Simulation summary

Compound	Symmetry	Functional	Remark	Result
magnesium tantalate	C2/m	HISS+SOC	-	conventional cell volume (Z = 2) 220.0 Å³
NiPtSi2	P4mm	PBEsol	-	conventional cell volume (Z = 1) 51.54 Å³
Ti3Co6NiPt2	C2/m	r2SCAN	doubtful	conventional cell volume 299.7 Å³; number of atoms in the cell 24; volume per atom 12.49 Å³
barium titanium sulfide	Pnma	r2SCAN	-	conventional cell volume 447.8 Å³; number of formula units Z 4
ZnIr2Sr	R-3m	r2SCAN	-	conventional cell volume (hexagonal axes, 12 atoms) 273.3 Å³; volume per atom 22.78 Å³
WFeBa2O6 double perovskite	Fm-3m	PBEsol	-	conventional cell volume (40 atoms) 526.9 Å³
Ag2CuAl	P2/m	PET-OMat-S (machine-learned potential)	-	conventional cell volume (Z = 1) 62.76 Å³
Mg2ZnHg3Se3Te3	Cm	HSE06	-	conventional cell volume (Z = 2) 728.0 Å³
zirconium monosulfide	P4/nmm	LDA	-	conventional cell volume 67.42 Å³; number of atoms in the cell 4; volume per atom 16.86 Å³
Zn3MgSe3Te	P3m1	r2SCAN	-	conventional cell volume 200.7 Å³; number of atoms in the cell 8; volume per atom 25.08 Å³
magnesium germanium nitride	I-42d	PET-OMAD-S (machine-learned potential)	-	conventional cell volume 188.5 Å³; number of formula units Z 4
NbZrYN3	P3m1	r2SCAN+rVV10	-	conventional cell volume (Z = 1) 73.02 Å³